{"compound": "monoclinic La2FeAlO6", "space_group": "P2_1/c, No. 14", "method": "r²SCAN+U", "energy of formation [eV/atom]": -3.26}
{"compound": "trigonal Y2Pt2NiPdIn2", "space_group": "P3m1, No. 156", "system": "1/1 superlattice", "method": "vdW-DF-C09", "remark": "doubtful: it includes the strain energy of another functional's geometry", "energy of formation [eV/atom]": -0.79}
{"compound": "LaAuGa3", "space_group": "I4mm", "method": "HSE", "energy of formation [eV/atom]": -0.74}
{"compound": "orthorhombic WTiSiN", "space_group": "Pmm2, No. 25", "method": "r²SCAN+D3(BJ)-ATM", "energy of formation [eV/atom]": -0.51}
{"compound": "tetragonal Ba11Ir4O24", "space_group": "I4_1/a, No. 88", "method": "r²SCAN", "energy of formation [eV/atom]": -2.17}
{"compound": "monoclinic Y3Mg4Cu2", "space_group": "C2/m, No. 12", "method": "r²SCAN", "energy of formation [eV/atom]": -0.07}
{"compound": "Y3NiZn2Al3", "space_group": "P-62m", "method": "HSE", "remark": "doubtful: it includes the strain energy of another functional's geometry", "energy of formation [eV/atom]": -0.59}
{"compound": "tetragonal Na2CN2 (sodium cyanamide)", "space_group": "I4/mmm, No. 139", "method": "r²SCAN", "energy of formation [eV/atom]": -0.55}
{"compound": "trigonal HfCrSi2C4", "space_group": "P3m1, No. 156", "method": "TPSS", "remark": "doubtful: it includes the strain energy of another functional's geometry", "energy of formation [eV/atom]": -0.01}
{"compound": "tetragonal K2TeI2Br2", "space_group": "P4_2/mnm, No. 136", "method": "HSE", "energy of formation [eV/atom]": -1.14}
{"compound": "Sn4PbGeSi2", "space_group": "Cm", "method": "DFT-LDA", "energy of formation [eV/atom]": 0.15}
{"compound": "monoclinic Ba6Zn2N", "space_group": "P2_1/c, No. 14", "method": "r²SCAN", "energy of formation [eV/atom]": -0.27}